Q: What does r²SCAN+rVV10 give for an orthorhombic PtGe₂(010)/orthorhombic Ba₃P₄(010) stack (remark: this method failed a lab check: work of separation)?
A: The ideal work of separation (W_sep) is 1.07 J m-2.

Task: estimate the r²SCAN+rVV10 result for a face-centered cubic Al(100)/hexagonal SrCuAs(101̄0) stack (remark: this method failed a lab check: work of separation).
Answer: ideal work of separation (W_sep) 1.30 J m-2

Task: estimate the r²SCAN+rVV10 result for an orthorhombic AlGaN₂(010) [wurtzite (10-10)]/tetragonal SnO₂(110) stack.
Answer: ideal work of separation (W_sep) 1.41 J m-2, minimum distance across the interface d_min 1.83 Å and interfacial dipole shift -1.06 eV

Task: estimate the r²SCAN+rVV10 result for a cubic BaS(100)/trigonal CaMg₂N₂(0001) stack.
Answer: ideal work of separation (W_sep) 0.501 J m-2, minimum distance across the interface d_min 2.70 Å and interfacial dipole shift -0.662 eV

Task: estimate the r²SCAN+rVV10 result for a tetragonal AgTaF₆(001)/cubic PbTe(100) stack.
Answer: ideal work of separation (W_sep) 0.541 J m-2, minimum distance across the interface d_min 2.64 Å and interfacial dipole shift 0.677 eV

Q: What does r²SCAN+rVV10 give for a hexagonal Ti₃Se₄(112̄0)/orthorhombic IrGe(101) stack?
A: The ideal work of separation (W_sep) is 1.32 J m-2, the minimum distance across the interface d_min is 2.38 Å and the work function of Ti₃Se₄ minus that of IrGe is -0.51 eV.

Q: What does r²SCAN+rVV10 give for a tetragonal Ti₅Se₄(110)/α-BaCu₂Se₂(100) stack (remark: this method failed a lab check: work of separation)?
A: The ideal work of separation (W_sep) is 1.16 J m-2.

Q: What does r²SCAN+rVV10 give for a zircon-type ZrSiO₄(110)/B1 MgO(100) stack?
A: The ideal work of separation (W_sep) is 0.85 J m-2, the minimum distance across the interface d_min is 2.09 Å and the interfacial dipole shift is 1.21 eV.

Q: What does r²SCAN+rVV10 give for a hexagonal Nb₃Te₄(112̄0)/Mn5Si3-type Ti₅Si₃(0001) stack?
A: The ideal work of separation (W_sep) is 1.83 J m-2, the minimum distance across the interface d_min is 2.61 Å and the work function of Nb₃Te₄ minus that of Ti₅Si₃ is 1.73 eV.

Task: estimate the r²SCAN+rVV10 result for a Cu3Au-type HfIr₃(110)/rhombohedral AlF₃(101̄4) stack (remark: this method failed a lab check: work of separation).
Answer: ideal work of separation (W_sep) 0.889 J m-2

Task: estimate the r²SCAN+rVV10 result for Pnma IrSi(010) on P63mc AlN(0001)A (remark: this method failed a lab check: work of separation).
Answer: ideal work of separation (W_sep) 3.14 J m-2

Task: estimate the r²SCAN+rVV10 result for Ir(001) on a MgF₂(100) substrate (remark: this method failed a lab check: a work of adhesion's change between two substrates).
Answer: separation work 0.44 J m-2, Wad (capped at 2γ_metal) 0.44 J m-2 and contact angle (CA) 151 °